crystal & symmetry & functional & remark & M_tot [μB per formula unit] \\
\hline
cubic CoSbS & P2_13 & r²SCAN+rVV10 & - & 0.00 \\
MnCoAs & Pnma & DFT-r2SCAN & - & 3.08 \\
tetragonal ZrCd & P4/nmm & DFT-r2SCAN & - & 0.00 \\
NaLi2MnBr6 & P1 & r²SCAN+U+rVV10 & - & 4.0 \\
rhombohedral Y2CoWO6 & R-3 & DFT-HSE06 & another spin order may be lower & 3.0 \\
rhombohedral FeNi6O8 & R-3m & DFT-r2SCAN & another spin order may be lower & 4.00 \\
orthorhombic Rb2ZnSb2Te5 & Pnma & HSEsol & - & 0.00 \\
tetragonal LaRuBN & P4/nmm & DFT-r2SCAN & - & 0.00 \\
cubic Sm4MgRu & F-43m & DFT-r2SCAN & 4f moments left out & 0.00 \\
tetragonal TiMoCo3Pt3 & P-4m2 & PBEsol+SOC & another spin order may be lower & 2.77 \\
B2 ScCd & - & DFT-r2SCAN & - & 0.00 \\
tetragonal TiMn2Ga5 & I4/mmm & DFT-r2SCAN & - & 5.87 \\